Computed values

SrZnInGe2 (Imm2) by DFT (r2SCAN) -> unit cell volume (10 atoms) 230.1 Å³